Calculated properties

[r2SCAN+rVV10 shifted to the HSE06 gap] Ca8As5Cl (space group I-4, no. 82): refractive index at 589 nm (across c) = 3.28, refractive index at 589 nm (along c) = 3.38
[r2SCAN shifted to the HSE06 gap] tetragonal Cu2CdGeSe4: refractive index at 589 nm (across c) = 3.54, refractive index at 589 nm (along c) = 3.74
[r2SCAN+U shifted to the HSE06 gap] Fe2MoO4 (space group C2/m, no. 12): refractive index at 589 nm (at 23° from a) = 2.68, refractive index at 589 nm (along b) = 2.80, refractive index at 589 nm (at 57° from c) = 3.16
[r2SCAN+rVV10 shifted to the HSE06 gap] C17H12FNO3 (space group P2_1, no. 4): refractive index at 589 nm (at 17° from a) = 1.60, refractive index at 589 nm (along b) = 2.01, refractive index at 589 nm (at 15° from c) = 2.15
[r2SCAN+rVV10 shifted to the HSE06 gap] MgAl2Se4 (space group I-4): refractive index at 589 nm (across c) = 2.36, refractive index at 589 nm (along c) = 2.37
[r2SCAN+rVV10 shifted to the HSE06 gap] LaAuS2 (space group Pnnm, no. 58): refractive index at 589 nm (along a) = 2.85, refractive index at 589 nm (along b) = 3.07, refractive index at 589 nm (along c) = 2.74
[r2SCAN shifted to the HSE06 gap] Ca3O2(SO4) (space group Cmc2_1, no. 36): refractive index at 589 nm (along a) = 1.70, refractive index at 589 nm (along b) = 1.67, refractive index at 589 nm (along c) = 1.72
[r2SCAN shifted to the HSE06 gap] Na2Cd(SO4)2 (space group C2/c, no. 15): refractive index at 589 nm (at 3° from c) = 1.60, refractive index at 589 nm (nearly perpendicular to the bc plane) = 1.62, refractive index at 589 nm (along b) = 1.62